Simulation summary

Compound	Space group	Method	Curie temperature [K]	Mean field temperature [K]	Curie Weiss temperature [K]	Magnon bandwidth [meV]	Spin wave stiffness [meV Å²]	Exchange stiffness [pJ/m]
monoclinic CrMn₇O₁₆	P2/m	r2SCAN+U	53	101	99	34	11	0.37